Computed values

With DFT (r2SCAN), we obtain for Lu₂O₃ (lutetium sesquioxide) in R3̄c, no. 167 a bulk elastic modulus of 165 GPa. In experiments on Lu2O3 (Mn2O3 type, Ia-3), the bulk modulus is 139.74 GPa (polycrystal, 293 K, adiabatic, 96% dense, resonance). Calculations on R-3c GaF3(01-12) on R-3c AlF3(01-12) with r2SCAN+rVV10 with HSE06 band edges yield a valence-band offset (GaF₃ minus AlF₃) of -0.289 eV and a conduction-band offset (GaF₃ minus AlF₃) of -3.27 eV. Calculations on Rb₂PdBrCl₃ in Amm2, no. 38 with hybrid DFT (HSE06) yield a computed smallest valence-to-conduction band separation at the same k-point of 2.92 eV and a computed E_gap with SO coupling of 2.85 eV. Calculations on intermetallic IrCuZn₄ in Cmcm, no. 63 with DFT (r2SCAN) yield a Re(ε) at 633 nm of -0.39 and an ε″(633 nm) of 23. With hybrid DFT (HSE06), we obtain for holes in RbDyS2 in R-3m a thermopower at 300 K for a doping level of 1e+18 cm⁻³ of 563 uV/K, a thermopower at 300 K for a doping level of 1e+19 cm⁻³ of 366 uV/K, a thermopower at 300 K for a doping level of 1e+20 cm⁻³ of 182 uV/K and a thermopower at 300 K for a doping level of 1e+21 cm⁻³ of 42 uV/K. With SCAN, we obtain for HfRu2Si2 in I4/mmm (remark: doubtful: it includes the strain energy of another functional's geometry) a formation enthalpy of -0.80 eV/atom. With DFT (r2SCAN), we obtain for ordered Hf₀.₂₅Ti₀.₇₅P in P3m1, no. 156 a Re(ε) at 633 nm of -1.7 and an ε″(633 nm) of 18. With DFT (r2SCAN), we obtain for intermetallic La₃In₂Al₄ in C2/m, no. 12 an optical absorption per unit volume of a small spherical particle in water between 400 and 700 nm of 15 μm²/μm³ and an optical absorption per unit volume of a small spherical particle in water between 700 and 1350 nm of 5.5 μm²/μm³. Calculations on C₁₈H₄₆Cl₂N₂O₂Si₂ in P1̄, no. 2 with r2SCAN+rVV10 yield a main component V_zz of the EFG tensor at N of 2.72 ×10²¹ V/m², a η of the EFG at N of 0.99, an absolute value of the nuclear quadrupole coupling constant of nitrogen of 1.35 MHz, a highest pure quadrupole resonance frequency of nitrogen of 1.34 MHz, a main component V_zz of the EFG tensor at Si of 4.68 ×10²¹ V/m² and a η of the EFG at Si of 0.17. With hybrid DFT (HSE06), we obtain for MgIn₂Se₄ (magnesium indium selenide) in I4̄2m, no. 121 a unit cell dimension a of 5.821 angstrom and a unit cell dimension c of 11.94 angstrom. With r2SCAN+rVV10, we obtain for a neutral Si-on-Ge antisite (site 3 of 3) in Co8Ge5Si3 in R3 (32-atom cell, from the pure elements) an E_form of -0.86 eV. With DFT (r2SCAN), we obtain for Y₃Fe₂Ge₃ (yttrium iron germanide) in Cmcm, no. 63 a DOS(E_F) of 0.46 per eV per atom.